Calculated properties

According to r2SCAN+rVV10, Rb2CrSe3 (Cmcm) has a formation energy of -1.03 eV/atom.
At the DFT (r2SCAN) level, diaspore-type ScO(OH) shows a formation energy of -2.82 eV/atom. When ScO(OH) (orthorhombic) is measured, the formation enthalpy is -1093.3 kJ/mol (298 K).
At the optPBE-vdW level, ordered HgMnS1.5Te0.5 (No. 6) shows a formation energy of -0.24 eV/atom.
According to DFT (r2SCAN), Y2ZnRuO6 (No. 47) has a formation energy of -2.42 eV/atom.
At the r2SCAN, corrected for spin-orbit coupling level, thorianite (ThO2) shows a formation energy of -4.19 eV/atom. As measured, it has a formation enthalpy of -1230.5 kJ/mol (single crystal, 298 K).
At the r2SCAN+rVV10 level, NaInTe2 (No. 72) shows a formation energy of -0.73 eV/atom.
According to SevenNet-l3i5 (machine-learned potential), RuCoGe2Si2 (No. 166) has a formation energy of -0.25 eV/atom.
According to r2SCAN+U, Y4Ni3FeO12 (No. 2) has a formation energy of -2.60 eV/atom.
At the SevenNet-l3i5 (machine-learned potential) level, Zr3Rh2PdAl3 (No. 189) shows a formation energy of -0.84 eV/atom.
According to DFT (r2SCAN), RbPd2O3 (No. 166) has a formation energy of -0.91 eV/atom.
According to DFT-LDA, ZnTi4In5 (P4/mmm) (remark: doubtful: it includes the strain energy of another functional's geometry) has a formation energy of -0.12 eV/atom.
At the r2SCAN+U level, MnFeGaO4 (Imma) shows a formation energy of -1.99 eV/atom.
At the RPA@r2SCAN level, SrZnAsH (No. 156) shows a formation energy of -0.82 eV/atom.
According to DFT (r2SCAN), ordered BaAg2Ga1.5Al0.5 (No. 115) has a formation energy of -0.28 eV/atom.
At the DFT (r2SCAN) level, Au4MoO4 (No. 13) shows a formation energy of -0.90 eV/atom.
According to PET-MAD-S 1.6 (machine-learned potential), ordered In0.125Ga0.375Al0.5N (No. 156) has a formation energy of -1.05 eV/atom.